The (100) surface plane of Nb-Mo compound NbMo in No. 129 (film 4.5 angstroms in thickness) was studied in r²SCAN, where its work function φ equals 4.37 eV. The (001) surface plane of tantalum tungsten boride (TaW$_2$B) in No. 141 was studied in r²SCAN, where its work function φ equals 5.07 eV. The (120) surface plane of lutetium magnesium germanide (Lu$_4$MgGe$_4$) in No. 62 was studied in r²SCAN, where its work function φ equals 3.61 eV. Within HSE06, the (010) surface of Hf4NbC2N3 in Cm (9.0 Å film) is found to have a work function φ of 2.42 eV. A (11-20) film of BaPdAgZn (about 9 Å thick) was studied in mBEEF, where its work function φ equals 3.25 eV. The (101) surface plane of calcium platinum phosphide (Ca$_2$Pt$_4$P$_3$) in No. 119 (top layer a half-occupied layer of Ca, then Pt) was studied in r²SCAN, where its work function φ equals 3.57 eV. The (001) surface plane of La-In compound La$_3$In$_5$ in No. 63 (top layer a half-occupied layer of In, then 2 La) was studied in r²SCAN, where its work function φ equals 3.05 eV. The (110) surface plane of Mo-Ru-Al compound MoRu$_2$Al in No. 123 (film 8.4 angstroms in thickness) was studied in r²SCAN, where its work function φ equals 4.80 eV. The (11-23) surface of Hf2MoAl3 in R-3m was studied in r²SCAN, where its work function φ equals 4.18 eV. The (011) surface of Tm2Pt in Pnma was studied in r²SCAN, where its work function φ equals 2.95 eV. Within HSE06, a film, in (100) orientation, of tin arsenide (SnAs) (thickness ~8 Å, In replacing the outermost Sn atoms) (remark: doubtful) is found to have a work function φ of 4.49 eV. The (001) surface plane of niobium nickel boride (NbNiB) in No. 63 (top layer NbNiB, then NbNiB) was studied in r²SCAN, where its work function φ equals 4.23 eV. The (11-22) surface of CaCuGe in P-6m2 was studied in r²SCAN, where its work function φ equals 3.03 eV. The (10-10) surface of LaNi4B in P6/mmm (ending in La2Ni2 over NiB) was studied in r²SCAN, where its work function φ equals 3.30 eV. The (210) surface plane of La-Au-Cd compound La$_2$Au$_2$Cd in No. 127 was studied in r²SCAN, where its work function φ equals 3.68 eV. Within r²SCAN, the (101) surface of La6FeCoIn2 in I4mm (ending in La3In over Fe) is found to have a work function φ of 2.93 eV. The (102) surface plane of iron nickel boride (Fe$_3$Ni$_3$B$_2$) in No. 4 was studied in r²SCAN, where its work function φ equals 4.68 eV. the ordered Ba$_{0.5}$Sr$_{0.5}$Mg (111) surface in No. 225 (top layer Sr, then Mg) was studied in r²SCAN, where its work function φ equals 2.48 eV. The (110) surface of YAuAgIn in F-43m (9.7 Å film) was studied in HSE06, where its work function φ equals 3.80 eV. Within r²SCAN, the ordered CuGa$_{0.5}$Al$_{1.5}$ (001) surface in No. 115 (top layer Cu, then 2 Al) is found to have a work function φ of 3.96 eV. Within GAM, the (110) surface plane of Cr-Mn compound Cr$_5$Mn in No. 12 (film 10.6 angstroms in thickness) is found to have a work function φ of 3.88 eV. the Heusler Ni$_2$NbSn (111) surface (top layer Sn, then Ni) was studied in r²SCAN, where its work function φ equals 4.55 eV. The (111) surface plane of V-Rh compound V$_4$Rh in No. 12 was studied in r²SCAN, where its work function φ equals 4.82 eV. Within r²SCAN, the (20-1) surface of Ba2Ir3O10 in C2/m (ending in Ba (out of BaO2) over 2 O) is found to have a work function φ of 4.87 eV. Within r²SCAN, the (10-11) surface of Ba7Al10 in R-3m (ending in Ba over Al) is found to have a work function φ of 2.34 eV. Within r²SCAN, the (010) surface plane of yttrium aluminum germanide (YAlGe) in No. 63 (top layer Y, then Ge) is found to have a work function φ of 2.49 eV. The (001) surface plane of Ti-Re compound Ti$_2$Re in No. 139 was studied in r²SCAN, where its work function φ equals 3.51 eV. Within r²SCAN, the MnP-type FeP (101) surface in No. 62 (top layer P, then P and 2 Fe) is found to have a work function φ of 5.08 eV. The (10$\bar{1}$2) surface plane of niobium manganese zinc silicide (Nb$_3$Mn$_3$ZnSi$_2$) in No. 190 was studied in r²SCAN, where its work function φ equals 3.64 eV. The (10$\bar{1}$) surface plane of Fe-Ir compound Fe$_3$Ir$_8$ in No. 12 was studied in r²SCAN, where its work function φ equals 4.57 eV. Within r²SCAN, the half-Heusler VFeSb (110) surface (top layer VFeSb, then VFeSb) is found to have a work function φ of 4.51 eV. A film, in (001) orientation, of Rh-Pt-Bi compound RhPt$_2$Bi$_4$ (thickness ≈ 12 Å, indices referred to the ordered cell, As substituted for the outermost Bi) was studied in HISS+SOC, where its work function φ equals 5.01 eV.